First-principles data

Cs₂AgInAt₆ (Fm3̄m) was studied in r2SCAN+rVV10, where its interband contribution to ε_2 at 0.5 eV equals 1.4, its interband contribution to ε_2 at 0.75 eV equals 3.2, its interband contribution to ε_2 at 1 eV equals 3.2, its interband contribution to ε_2 at 1.25 eV equals 3.3, its interband contribution to ε_2 at 1.5 eV equals 4.1 and its interband contribution to ε_2 at 2 eV equals 2.3.

Sr2Zn3In6 (P-62m) was studied in DFT (r2SCAN), where its interband contribution to ε_2 at 3 eV equals 16 and its interband contribution to ε_2 at 5 eV equals 3.1.

Within DFT (r2SCAN), Ta₄W₃ (Cm) is found to have an interband contribution to ε_2 at 3 eV of 18 and an interband contribution to ε_2 at 5 eV of 17.

Within DFT (r2SCAN), Y₅IrPd₄ (P4/mmm) is found to have an interband contribution to ε_2 at 0.5 eV of 30, an interband contribution to ε_2 at 0.75 eV of 10, an interband contribution to ε_2 at 1 eV of 9.4, an interband contribution to ε_2 at 1.25 eV of 14, an interband contribution to ε_2 at 1.5 eV of 13 and an interband contribution to ε_2 at 2 eV of 8.5.

Within DFT (r2SCAN), BaNi₂Sn₂ (C2/m) is found to have an interband contribution to ε_2 at 3 eV of 7.9 and an interband contribution to ε_2 at 5 eV of 6.2.

Cr₂Ni₅Ru (Immm) was studied in DFT (r2SCAN), where its interband contribution to ε_2 at 0.5 eV equals 102, its interband contribution to ε_2 at 0.75 eV equals 64, its interband contribution to ε_2 at 1 eV equals 54, its interband contribution to ε_2 at 1.25 eV equals 52, its interband contribution to ε_2 at 1.5 eV equals 44 and its interband contribution to ε_2 at 2 eV equals 31.

Ba₄Ag₃Zn (Pmm2) was studied in DFT (r2SCAN), where its interband contribution to ε_2 at 3 eV equals 5.1 and its interband contribution to ε_2 at 5 eV equals 3.0.

Within DFT (r2SCAN), NbCo₂Zn (Fm3̄m) is found to have an interband contribution to ε_2 at 3 eV of 24 and an interband contribution to ε_2 at 5 eV of 7.9.

Within DFT (r2SCAN), Cd₆RhO₈ (Fm3̄m) is found to have an interband contribution to ε_2 at 0.5 eV of 1.8, an interband contribution to ε_2 at 0.75 eV of 0.45, an interband contribution to ε_2 at 1 eV of 0.24, an interband contribution to ε_2 at 1.25 eV of 1.4, an interband contribution to ε_2 at 1.5 eV of 1.5 and an interband contribution to ε_2 at 2 eV of 1.3.

Zr4Co3In16 (P4/mmm) was studied in DFT (r2SCAN), where its interband contribution to ε_2 at 0.5 eV equals 53, its interband contribution to ε_2 at 0.75 eV equals 45, its interband contribution to ε_2 at 1 eV equals 34, its interband contribution to ε_2 at 1.25 eV equals 30, its interband contribution to ε_2 at 1.5 eV equals 28 and its interband contribution to ε_2 at 2 eV equals 22.

Within DFT (r2SCAN), Zr₃Ru₂IrGa₃ (P6̄2m) is found to have an interband contribution to ε_2 at 3 eV of 19 and an interband contribution to ε_2 at 5 eV of 14.

SrCu₉Ga₄ (I4/mcm) was studied in DFT (r2SCAN), where its interband contribution to ε_2 at 3 eV equals 9.7 and its interband contribution to ε_2 at 5 eV equals 5.6.

Within DFT (r2SCAN), Sr₂Pt₇AlAs₃ (I4̄m2) is found to have an interband contribution to ε_2 at 3 eV of 10 and an interband contribution to ε_2 at 5 eV of 6.8.

Ti₄ON₃ (Pm3̄m) was studied in DFT (r2SCAN), where its interband contribution to ε_2 at 0.5 eV equals 70, its interband contribution to ε_2 at 0.75 eV equals 16, its interband contribution to ε_2 at 1 eV equals 8.5, its interband contribution to ε_2 at 1.25 eV equals 6.5, its interband contribution to ε_2 at 1.5 eV equals 4.5 and its interband contribution to ε_2 at 2 eV equals 2.7.

Within DFT (r2SCAN), Mo₃Zn₃N (Fd3̄m) is found to have an interband contribution to ε_2 at 0.5 eV of 17, an interband contribution to ε_2 at 0.75 eV of 24, an interband contribution to ε_2 at 1 eV of 26, an interband contribution to ε_2 at 1.25 eV of 32, an interband contribution to ε_2 at 1.5 eV of 29 and an interband contribution to ε_2 at 2 eV of 31.

Sr₂Pd₄Ge₃Bi (P4̄m2) was studied in DFT (r2SCAN), where its interband contribution to ε_2 at 3 eV equals 5.0 and its interband contribution to ε_2 at 5 eV equals 7.0.

Within DFT (r2SCAN), Ba₃CaGa₃ (P6₃/mmc) is found to have an interband contribution to ε_2 at 3 eV of 13 and an interband contribution to ε_2 at 5 eV of 3.1.

BaCaMgAu₂ (I4̄m2) was studied in DFT (r2SCAN), where its interband contribution to ε_2 at 3 eV equals 2.1 and its interband contribution to ε_2 at 5 eV equals 4.8.

Within DFT (r2SCAN), Mg4As3 (I-43d) is found to have an interband contribution to ε_2 at 0.5 eV of 37, an interband contribution to ε_2 at 0.75 eV of 21, an interband contribution to ε_2 at 1 eV of 15, an interband contribution to ε_2 at 1.25 eV of 5.9, an interband contribution to ε_2 at 1.5 eV of 4.8 and an interband contribution to ε_2 at 2 eV of 2.4.

Within DFT (r2SCAN), TiRhIrCu (Pmmm) is found to have an interband contribution to ε_2 at 0.5 eV of 43, an interband contribution to ε_2 at 0.75 eV of 32, an interband contribution to ε_2 at 1 eV of 27, an interband contribution to ε_2 at 1.25 eV of 33, an interband contribution to ε_2 at 1.5 eV of 36 and an interband contribution to ε_2 at 2 eV of 47.

Sc4IrAl12 (Im-3m) was studied in DFT (r2SCAN), where its interband contribution to ε_2 at 3 eV equals 16 and its interband contribution to ε_2 at 5 eV equals 9.8.

Within DFT (r2SCAN), La₃PdO (Pnma) is found to have an interband contribution to ε_2 at 0.5 eV of 69, an interband contribution to ε_2 at 0.75 eV of 50, an interband contribution to ε_2 at 1 eV of 37, an interband contribution to ε_2 at 1.25 eV of 27, an interband contribution to ε_2 at 1.5 eV of 23 and an interband contribution to ε_2 at 2 eV of 13.

YbNiSn (Pnma) was studied in DFT (r2SCAN), where its interband contribution to ε_2 at 3 eV equals 9.0 and its interband contribution to ε_2 at 5 eV equals 6.5.

SrLaPd₂Sb₂ (P3̄m1) was studied in r2SCAN+rVV10, where its interband contribution to ε_2 at 0.5 eV equals 22, its interband contribution to ε_2 at 0.75 eV equals 13, its interband contribution to ε_2 at 1 eV equals 9.6, its interband contribution to ε_2 at 1.25 eV equals 11, its interband contribution to ε_2 at 1.5 eV equals 17 and its interband contribution to ε_2 at 2 eV equals 11.

Within DFT (r2SCAN), La2Ga3Ge (P-6m2) is found to have an interband contribution to ε_2 at 0.5 eV of 3.8, an interband contribution to ε_2 at 0.75 eV of 4.5, an interband contribution to ε_2 at 1 eV of 14, an interband contribution to ε_2 at 1.25 eV of 29, an interband contribution to ε_2 at 1.5 eV of 30 and an interband contribution to ε_2 at 2 eV of 18.

Within DFT (r2SCAN), TiCuSn2 (P4/nmm) is found to have an interband contribution to ε_2 at 3 eV of 21 and an interband contribution to ε_2 at 5 eV of 11.

Within DFT (r2SCAN), Y₂AgAl (Pmma) is found to have an interband contribution to ε_2 at 3 eV of 12 and an interband contribution to ε_2 at 5 eV of 4.9.

MgAu4Zn2In (R-3m) was studied in DFT (r2SCAN), where its interband contribution to ε_2 at 0.5 eV equals 72, its interband contribution to ε_2 at 0.75 eV equals 34, its interband contribution to ε_2 at 1 eV equals 32, its interband contribution to ε_2 at 1.25 eV equals 30, its interband contribution to ε_2 at 1.5 eV equals 26 and its interband contribution to ε_2 at 2 eV equals 21.

CaRh₂In₅ (Immm) was studied in DFT (r2SCAN), where its interband contribution to ε_2 at 3 eV equals 10 and its interband contribution to ε_2 at 5 eV equals 6.9.

Within DFT (r2SCAN), CaCuGa₅ (P4/mmm) is found to have an interband contribution to ε_2 at 3 eV of 11 and an interband contribution to ε_2 at 5 eV of 5.1.

Within DFT (r2SCAN), La₃Rh₂CuIn₃ (P6̄2m) is found to have an interband contribution to ε_2 at 0.5 eV of 70, an interband contribution to ε_2 at 0.75 eV of 38, an interband contribution to ε_2 at 1 eV of 28, an interband contribution to ε_2 at 1.25 eV of 25, an interband contribution to ε_2 at 1.5 eV of 27 and an interband contribution to ε_2 at 2 eV of 19.

Within DFT (r2SCAN), Sr₂Mg₄SnGe₃ (P4̄m2) is found to have an interband contribution to ε_2 at 3 eV of 22 and an interband contribution to ε_2 at 5 eV of 5.7.